{"formula": "orthorhombic Gd3ReO7", "sg": "Cmcm", "xc": "DFT (r2SCAN)", "remark": "has imaginary modes; without LO-TO splitting", "highest phonon wavenumber at q = 0 (without LO–TO splitting) [cm⁻¹]": 811}
{"formula": "Ga4AsSb3", "sg": "P3m1", "xc": "DFT (r2SCAN)", "volume per atom [A^3/atom]": 27.3}
{"formula": "orthorhombic Sr3SnBi3", "sg": "Pnma", "xc": "r2SCAN+rVV10", "average partial charge on strontium by Bader partitioning [e]": 1.39, "average partial charge on tin by Bader partitioning [e]": -0.04, "average partial charge on bismuth by Bader partitioning [e]": -1.37}
{"formula": "trigonal CsNaPaCl6", "sg": "P-31c", "xc": "r2SCAN+rVV10", "average partial charge on cesium by Bader partitioning [e]": 0.90, "average partial charge on sodium by Bader partitioning [e]": 0.88, "average partial charge on protactinium by Bader partitioning [e]": 2.50, "average partial charge on chlorine by Bader partitioning [e]": -0.72}